DFT-r2SCAN predicts that CrBiO4 in C2/c has a magnetic moment per atom of 0.17 μB per atom.

DFT-r2SCAN predicts that V3CrC in C2/m has a magnetic moment per atom of 0.00 μB per atom.

DFT-HSE06 gives Ag5Hg2In5(SO4)12 in P2 a magnetic moment per atom of 0.00 μB per atom.

r2SCAN+rVV10 gives Ta3SiBi2 in C2 a magnetic moment per atom of 0.00 μB per atom.

r2SCAN+U+rVV10 predicts that CsMn2PuCl8 in R-3 has a magnetic moment per atom of 0.00 μB per atom.

DFT-r2SCAN predicts that Y2MnNi3Ga4 in P-4m2 has a magnetic moment per atom of 0.00 μB per atom.

DFT-r2SCAN gives the (010) face of Y2CoSi2 in C2/m (t_film = 6.1 Å) a magnetic moment per atom of 0.24 μB per atom.

DFT-r2SCAN gives ZrCo8Zn3 in P3m1 a magnetic moment per atom of 1.04 μB per atom.

r2SCAN+rVV10 gives Cs2HgSnTe4 in C2/c a magnetic moment per atom of 0.00 μB per atom.

DFT-r2SCAN predicts that Yb2AmNbO6 in Pc has a magnetic moment per atom of 0.60 μB per atom.

r2SCAN+rVV10 predicts that Bi3InS6 in R3m has a magnetic moment per atom of 0.00 μB per atom.

DFT-r2SCAN gives α-MgAgSb a magnetic moment per atom of 0.00 μB per atom.